Computed values

Ta$_{6}$PdSn [P3] by PBEsol+DMFT -> Sommerfeld parameter γ 23.768 mJ/(mol K²)
HfMo$_{2}$O [Cmmm] by PBEsol+DMFT -> Sommerfeld parameter γ 7.176 mJ/(mol K²)
ZrNiGe [P4/nmm], P = 5 GPa by PBEsol+DMFT -> Sommerfeld parameter γ 4.989 mJ/(mol K²)
LaPdGaN [P4/nmm] by PBEsol+DMFT -> Sommerfeld parameter γ 3.136 mJ/(mol K²)